ordered Mg$_{0.25}$Zn$_{0.75}$O (P3m1), temperature: 300, grain: 20 | r²SCAN | lattice thermal conductivity along c at 300 K by the Boltzmann equation in r2SCAN 25.75 W/(m K)